Computed values

Compound	Symmetry	observed	Functional	Result
rock-salt YbSe	Fm-3m	formation enthalpy -443.9 kJ/mol (298 K)	r2SCAN+D3	formation enthalpy -2.3 eV/atom
Mg13Ga16	No. 217	-	r²SCAN	formation enthalpy -0.1 eV/atom
rhombohedral KNbO3	-	-	MS0	median photon energy of the optical transitions 6.505 eV
Sc2ZrRu3	No. 164	-	r²SCAN	spectral position of the reflectivity minimum 740 nm; R_min at the reflectivity dip 40 %